DFT results

Sn6TeSe2S3 (C2/m); r2SCAN+rVV10; opaque-surface solar absorptance α_sol: 49 %; VLT (10 nm film): 17 %; hyperbolic bandwidth: 0.00 eV; mean interband ε″ (800–2500 nm): 12
Ni₂AgS₃ (P3̄m1); r2SCAN; opaque-surface solar absorptance α_sol: 52 %; VLT (10 nm film): 25 %; hyperbolic bandwidth: 0.00 eV; mean interband ε″ (800–2500 nm): 19
Sn₂Fr₃Br₉ (P3̄m1); r2SCAN+rVV10; opaque-surface solar absorptance α_sol: 82 %; VLT (10 nm film): 93 %; hyperbolic bandwidth: 0.28 eV; mean interband ε″ (800–2500 nm): 5.1
BaCaSn3 (Cmce); r2SCAN; opaque-surface solar absorptance α_sol: 49 %; VLT (10 nm film): 20 %; hyperbolic bandwidth: 0.00 eV; mean interband ε″ (800–2500 nm): 18
Y₂NS (R3̄m); r2SCAN; opaque-surface solar absorptance α_sol: 52 %; VLT (10 nm film): 78 %; hyperbolic bandwidth: 0.23 eV; mean interband ε″ (800–2500 nm): 8.6